Simulation summary

1. AsMgNTh (R-3m): r2SCAN Th 6d electron count per atom (filled states) 2.0, centre of gravity of the occupied Th 6d states with respect to the top of the valence band -2.93 eV, Th 5f electron count per atom (filled states) 0.6, centre of gravity of the occupied Th 5f states with respect to the top of the valence band -1.50 eV, As 4s electron count per atom (filled states) 1.7, centre of gravity of the occupied As 4s states with respect to the top of the valence band -9.98 eV